formula & space group & case & functional & remark & result \\
\hline
orthorhombic Hf$_4$Co$_3$Cu & No. 25 & - & r2SCAN meta-GGA & - & energy above hull (E$_{hull}$) 97 meV/atom; atomisation energy per atom 5.70 eV per atom; Fermi-level density of states 0.68 per eV per atom; γ$_{band}$ 12.88 mJ/(mol K²); density ρ 12.35 g/cc; SOC-corrected formation energy -0.267 eV per atom \\
rhombohedral Ni$_3$AgAl$_4$(11$\bar{2}$0) & No. 160 & 4.1 Å film & PBEsol+DMFT & doubtful: the cells may differ in a second way, such as a distortion that only some of them made, so their differences needn't come from the stated change & γ$_{el}$ 56.848 mJ/(mol K²) \\